We ran r2SCAN+rVV10 on Pd2VSe6 (C2/m) and found that its (ρλ)_max (worst transport axis) is 46.0 ×10⁻¹⁶ Ω m² and its spin polarization P of the electric current is 15 %.

We ran MGGAC on AcCd2BiO6 (R3) (-1.2% isotropic strain within the (0001) plane) and found that its electron band mass is 0.31 m₀.

When In2SeS (P2/m) is calculated with DD-RSH-CAM, the theoretical band gap E_g is 1.67 eV.

We ran r2SCAN on SmPdSb2 (P4/nmm) and found that its superconducting critical temperature T_c at μ* = 0.10 without 4f magnetic moments is 4.6 K and its superconducting critical temperature T_c at μ* = 0.16 without 4f magnetic moments is 2.7 K.

When FeNi5Ge2 (I41/amd) is calculated with r2SCAN, the G is 58 GPa and the Young's modulus is 159 GPa.

We ran LDA on CrRh5 (Cmmm) and found that its near-Fermi-level density of states (DOS, window half-width ≈ 0.2 eV) is 0.994 states/eV per atom, its spin polarisation near the Fermi level is 18.13 % and its maximum spin magnetic moment on a single atom is 0.811 Bohr magnetons.

We ran GW (G₀W₀@r2SCAN) on AgNbO3 (Cmcm) and found that its theoretical band gap E_g is 2.43 eV. In experiments on AgNbO3 (phase not stated), the band gap is 2.9 eV.

We ran r2SCAN+U+rVV10 on TiBr2Cl (Amm2) and found that its ΔE_hull is 27 meV atom⁻¹ and its density is 3.64 g cm⁻³.

When BaCuAg (I-4m2) is calculated with r2SCAN, the Ba 5p orbital occupancy per atom is 6.0, the Ba 5p-band center vs. E_F (occupied states) is -14.09 eV, the Cu 3d orbital occupancy per atom is 9.9, the Cu 3d-band center vs. E_F (occupied states) is -2.70 eV, the Ag 4d orbital occupancy per atom is 9.9 and the Ag 4d-band center vs. E_F (occupied states) is -5.12 eV.

When BaIr6Ga12 (R-3m) is calculated with r2SCAN, the D(E_F) is 0.26 per eV per atom.

We ran r2SCAN on IrPd5 (Cmmm) and found that its G is 68.9 GPa, its Young's modulus is 186 GPa, its Poisson's ratio σ is 0.35, its density is 13.6 g cm⁻³, its bulk modulus (K) is 201 GPa and its universal elastic anisotropy (A_U) is 0.67.

We ran HSE06 + SOC on AuInSnS3 (Cmcm) and found that its intrinsic a-axis conductivity normalised by the relaxation time τ at 600 K is 3.6e-05 ×10¹⁸ per Ω m s, its intrinsic a-axis conductivity normalised by the relaxation time τ at 900 K is 0.0040 ×10¹⁸ per Ω m s, its intrinsic b-axis conductivity per unit relaxation time (σ_b/τ) at T = 600 K is 5.8e-05 ×10¹⁸ per Ω m s, its intrinsic b-axis conductivity per unit relaxation time (σ_b/τ) at T = 900 K is 0.0062 ×10¹⁸ per Ω m s, its σ_cc/τ at zero doping and T = 600 K is 3.4e-05 ×10¹⁸ per Ω m s and its σ_cc/τ at zero doping and T = 900 K is 0.0034 ×10¹⁸ per Ω m s.

We ran r2SCAN on LaSc2Al3 (P4/mmm) and found that its Bader volume averaged over La sites is 24.6 Å^3, its Bader volume averaged over Sc sites is 12.9 Å^3 and its Bader volume averaged over Al sites is 26.9 Å^3.

We ran r2SCAN+U on CaFeSn(PO4)3 (R3c) (at 300 K) and found that its frequency ω at which the normalized cumulative κ_L reaches 50% is 59 cm^-1.

We ran r2SCAN on HfCrZn4 (F-43m) and found that its D(E_F) is 0.64 per eV per atom.

We ran HSE06 on Ir on Zr's site in amorphous ZrO2 (mean over sites) (remark: this method missed its lab check; a learned potential made the glass; only 2 of 6 sites gave a value) and found that its vertical CTL (-1 → -2) vs. VBM is 4.05 eV and its vertical CTL (-1 → -2) depth from the CBM is 1.21 eV.